Compound, Space group, System, Functional, Remark, Result
rhombohedral CrN3O3Ti3, R3, -, r2SCAN, -, total magnetic moment per atom 0.0 Bohr magnetons per atom
tetragonal MnRh2W, P4/mmm, -, r2SCAN, -, spectral reflectance R(λ) at 450 nm 62 %; spectral reflectance R(λ) at 550 nm 63 %; spectral reflectance R(λ) at 633 nm 62 %; spectral reflectance R(λ) at 650 nm 61 %
"junction between In0.625Ga0.375As0.9375P0.0625 and InP, (110) orientation, at the in-plane lattice constant of InP", -, -, HSE06 + spin-orbit coupling, -, conduction-band edge of the second layer above that of the first layer 0.317 eV; valence-band edge of the first layer above that of the second layer 0.460 eV; calculated Eg(first layer) 0.606 eV; calculated Eg(second layer) 1.38 eV
rhombohedral CdSe, R3m, -, r2SCAN+rVV10 and r2SCAN, -, conduction-band Fröhlich electron–phonon coupling constant 0.375; polaron binding energy E_pol (electron) 9.6 meV; polaronic electron mass 0.10 m_0; Fröhlich coupling constant α for holes 0.988; hole polaron binding energy 26 meV; average LO phonon energy 26 meV
Sb8S3, R-3m, -, optB86b-vdW, -, mass density 5.83 g/cm3; density of states at the Fermi energy 0.06 per eV per atom
ZrPt3/AlGaN2(10-10) metal-semiconductor junction, -, -, r2SCAN with HSE06 band edges, this method failed its lab check, electron injection barrier 2.15 eV; hole injection barrier 2.03 eV
orthorhombic AuGe4Rb3, Pmmn, -, r2SCAN, without LO-TO splitting, highest-frequency Γ mode without LO–TO splitting 264 cm^-1
tetragonal Fe4GeSiV2, P4/mmm, -, r2SCAN, -, zz component of the Fe electric-field-gradient tensor in its principal axis system -0.39 ×10²¹ V/m²; electric field gradient asymmetry η at the iron nucleus 0.47; zz component of the Ge electric-field-gradient tensor in its principal axis system -0.57 ×10²¹ V/m²; electric field gradient asymmetry η at the germanium nucleus 0.15; magnitude of the Ge quadrupole coupling constant 2.71 MHz; frequency of the uppermost Ge NQR line 0.450 MHz
InZr2(PO4)3, R-3c, -, r2SCAN, -, "root mean square atomic displacement (O, ∥ c, 298 K) 0.118 angstrom; O RMS displacement ⊥ c at 298 K 0.123 angstrom"
monoclinic ZrO2, P21/c, Ga on Zr's site next to Sr on Zr's site, r2SCAN, -, metastable (2-/3-) thermodynamic transition level above the valence band edge 1.17 eV
monoclinic InNi5Pt6, P2/m, -, r2SCAN, -, density of states at the Fermi level 0.81 per eV per atom
BaPdS2(010) [Cmcm] on a TiO2(101) [P4_2/mnm] substrate, -, -, r2SCAN+rVV10, -, work of separation per unit area 0.582 J m-2; shortest nearest-neighbour distance across the interface 2.63 angstrom; dipole potential step across the interface -1.32 eV